We ran r²SCAN with HSE06 band edges on a titanium antisite on the lead site in pre-perovskite TiPbO$_3$ (at the chemical potential limit most favorable to the defect) (remark: further charges may be stable) and found that its charge-state +2 formation energy (E$_F$ at the VB maximum) is -3.00 eV.
When AlCu$_2$Pt$_2$ [I4/mmm] (cell parameters taken from Co$_2$Cu$_2$Al) is calculated with PET-OMat-S (machine-learned potential), the lowest optical-branch frequency at the BZ center (negative for an imaginary mode) is 112.7 cm^-1.